Compound & Space group & Theory & Result \\
\hline
cubic TaMoCo4 & F-43m, no. 216 & r2SCAN & DOS at E_F with SOC 0.73 per eV per atom \\
tetragonal Cs3In2I5Br2 & I4/mmm, no. 139 & r2SCAN+rVV10 & DOS at E_F with SOC 0.16 per eV per atom \\
NiAs-type chromium(II) telluride & - & r2SCAN & DOS at E_F with SOC 0.38 per eV per atom \\
orthorhombic Mg3Au2Ga2 & Cmmm, no. 65 & r2SCAN & DOS at E_F with SOC 0.30 per eV per atom \\
tetragonal CoPt4 & I4/m, no. 87 & r2SCAN & DOS at E_F with SOC 0.98 per eV per atom; atomization energy per atom with SOC 5.11 eV/atom \\
monoclinic V6Al2Sn & C2/m, no. 12 & r2SCAN & DOS at E_F with SOC 0.68 per eV per atom \\
BaPt2SnSb & P21/m & r2SCAN & DOS at E_F with SOC 0.42 per eV per atom \\
hexagonal Y10Ge3Bi3 & P-62m, no. 189 & r2SCAN & DOS at E_F with SOC 0.67 per eV per atom \\
TaNb2W5 & I4/mmm & r2SCAN & DOS at E_F with SOC 0.40 per eV per atom; atomization energy per atom with SOC 7.34 eV/atom \\
tetragonal HfV2H4 & I41/a, no. 88 & r2SCAN & DOS at E_F with SOC 0.44 per eV per atom; atomization energy per atom with SOC 3.87 eV/atom \\
Zr3PbC2 MAX phase & - & r2SCAN & DOS at E_F with SOC 0.28 per eV per atom \\
hexagonal Hf3Ta2Ga3 & P63/mcm, no. 193 & r2SCAN & DOS at E_F with SOC 0.35 per eV per atom \\
Ba2Pd2Sn & Fdd2 & r2SCAN & DOS at E_F with SOC 0.07 per eV per atom \\
Cr4RuIr3 & I4/mmm & r2SCAN & DOS at E_F with SOC 1.25 per eV per atom; atomization energy per atom with SOC 5.04 eV/atom \\
tetragonal La2Pt4GeSb3 & P-4m2, no. 115 & r2SCAN & DOS at E_F with SOC 0.42 per eV per atom \\
cubic La12Co6Pt & Im-3, no. 204 & r2SCAN & DOS at E_F with SOC 0.87 per eV per atom; atomization energy per atom with SOC 4.24 eV/atom \\
tetragonal La2Y2Pb2C & I4/mmm, no. 139 & r2SCAN & DOS at E_F with SOC 0.07 per eV per atom \\
orthorhombic ScHf3Ir4 & Pmmm, no. 47 & r2SCAN & DOS at E_F with SOC 0.64 per eV per atom; atomization energy per atom with SOC 6.95 eV/atom \\
tetragonal La2MnPt9 & P4/mmm, no. 123 & r2SCAN & DOS at E_F with SOC 0.73 per eV per atom; atomization energy per atom with SOC 5.44 eV/atom \\
monoclinic Li2Cu2NpTe4 & C2/m, no. 12 & r2SCAN+rVV10 & DOS at E_F with SOC 0.34 per eV per atom \\
rhombohedral TaNb2VSe8 & R3m, no. 160 & r2SCAN+rVV10 & DOS at E_F with SOC 0.36 per eV per atom \\
tetragonal Hf4Zr5 & I4/mmm, no. 139 & r2SCAN & DOS at E_F with SOC 1.36 per eV per atom; atomization energy per atom with SOC 5.71 eV/atom \\
Pd2Te3 & R-3m & r2SCAN+rVV10 & DOS at E_F with SOC 0.52 per eV per atom \\
orthorhombic NbNiTe2 & Pmna, no. 53 & r2SCAN+rVV10 & DOS at E_F with SOC 0.47 per eV per atom \\
tetragonal ScPd9Bi2 & P4/mmm, no. 123 & r2SCAN & DOS at E_F with SOC 0.46 per eV per atom \\
hexagonal Mg3Ru2IrSn3 & P-62m, no. 189 & r2SCAN & DOS at E_F with SOC 0.44 per eV per atom \\
tetragonal Fe6NiIr & P4/mmm, no. 123 & r2SCAN & DOS at E_F with SOC 0.42 per eV per atom; atomization energy per atom with SOC 4.92 eV/atom \\
tetragonal ordered Hf2Ga0.5Al0.5 & P4/mcc, no. 124 & r2SCAN & DOS at E_F with SOC 0.89 per eV per atom \\
orthorhombic Cs3Pu4Br12 & Immm, no. 71 & r2SCAN+rVV10 & DOS at E_F with SOC 0.76 per eV per atom \\
tetragonal IrIn3 & P42/mnm, no. 136 & r2SCAN & DOS at E_F with SOC 0.20 per eV per atom \\
tetragonal Sr2Pd3CuSn4 & P-4m2, no. 115 & r2SCAN & DOS at E_F with SOC 0.44 per eV per atom \\
cubic RhPdAuBi & F-43m, no. 216 & r2SCAN & DOS at E_F with SOC 0.78 per eV per atom \\